Simulation summary

* trigonal GeSi$_4$Br$_2$ [P$\bar{3}$m1]: r2SCAN+D4 total spin moment per formula unit 0.00 μB
* Ca3Al [Fm-3m]: r²SCAN total magnetic moment 0.00 μB per formula unit
* cubic vanadium(IV) carbide: r²SCAN magnetic moment 0.00 μB/formula unit
* tetragonal NaZnPS$_4$ [I$\bar{4}$]: HSE06 net moment 0.00 μB per formula unit
* tetragonal MnFeIr$_2$Co$_2$Ga$_2$ [P$\bar{4}$m2]: BEEF-vdW net magnetic moment 9.12 μB/formula unit
* trigonal SrPb$_2$ [P$\bar{3}$m1]: optB86b-vdW magnetic moment 0.00 μB per formula unit
* orthorhombic La$_4$N$_2$S$_3$ [Pnnm]: r²SCAN magnetic moment per formula unit 0.00 μB
* orthorhombic TiCrAl [Amm2]: r²SCAN magnetic moment 0.00 μB per formula unit
* LaV3O9 [P21/m]: HSE06 total spin moment per formula unit 0.00 μB
* orthorhombic Y$_2$Ni$_3$Ga$_5$ [Ibam]: r²SCAN magnetic moment 0.00 μB/formula unit
* chalcopyrite BeSiAs$_2$: r2SCANh net magnetic moment 0.00 μB/formula unit
* monoclinic CrP$_3$O$_9$ (chromium(III) metaphosphate) [C2/c]: r2SCAN+U total spin moment 0.00 μB/formula unit
* antiperovskite Fe$_3$ZnC: GGA-PBEsol net moment 4.04 μB/formula unit
* monoclinic Mg$_6$TlIn$_3$ [P2$_1$/m]: r²SCAN total magnetic moment 0.00 μB per formula unit
* tetragonal Sr$_2$Pd [I4/mmm]: GGA-PBE magnetic moment 0.00 μB per formula unit
* orthorhombic KSrRu$_4$P$_4$ [Cmmm]: r²SCAN net moment 0.00 μB per formula unit
* CeAlSi2 [P-3m1]: r²SCAN (remark: the magnetic order is undecided) net magnetic moment 0.99 μB/formula unit
* tetragonal GdCr$_2$Si$_2$ [I4/mmm]: HSE06 (remark: another spin order may be lower) total magnetic moment 13.50 μB per formula unit
* monoclinic AgGaSeS [Cc]: r²SCAN magnetic moment per formula unit 0.00 μB
* Co4Pt5Ni [P4/mmm]: HSE06 (remark: doubtful: the cells may be in different spin or electronic states, so their differences needn't come from the stated change) total spin moment 11.69 μB per formula unit
* orthorhombic Zr$_{12}$Co$_4$C$_{11}$N [Pmmm]: GGA-PBEsol total spin moment 0.00 μB/formula unit
* triclinic LiNiAlBr$_6$ [P$\bar{1}$]: r²SCAN (remark: the magnetic order is undecided) net moment per formula unit 2.00 μB
* tetragonal NaCuS [P4/nmm]: HSE06 total magnetic moment 0.00 μB/formula unit
* tetragonal Pb$_2$TiGeO$_6$ [I4mm]: HSE06 total magnetic moment per formula unit 0.00 μB
* orthorhombic CaBe(CO$_3$)$_2$ [Ibam]: HSE06 magnetic moment 0.00 μB per formula unit
* Co2FeGa [Fm-3m]: B3LYP net moment 5.0 μB/formula unit
* hexagonal NbVSe$_4$ [P$\bar{6}$m2]: r2SCAN+rVV10 net moment 1.88 μB/formula unit
* cubic AgBC$_4$N$_4$ (silver tetracyanoborate) [P$\bar{4}$3m]: r²SCAN net magnetic moment 0.00 μB/formula unit
* monoclinic Mo$_6$MnFeAl$_4$C$_4$ [Cm]: HSE06 (remark: another spin order may be lower) total spin moment 3.07 μB per formula unit
* Ba2AgWO6 [I4/m]: r²SCAN (remark: the magnetic order is undecided) total magnetic moment 0.73 μB/formula unit
* TiV2SnS8 [P2/m]: optB86b-vdW (remark: another spin order may be lower) net moment per formula unit 1.78 μB
* tetragonal GdSbO$_4$ [I4$_1$/a]: r²SCAN (remark: other calculations of this phase find no net moment) net magnetic moment 7.00 μB per formula unit